| Compound | Space group | Case | Theory | Remark | r2SCAN H2(g) dissociative chemisorption barrier [eV] |
|---|---|---|---|---|---|
| Sc6Mg2O (scandium magnesium oxide) | P-3m1 | (10-10) surface plane | the study of a molecule's splitting in DFT (r2SCAN, on a path from the gas that only a learned potential relaxed) | on (10−10) | 0 |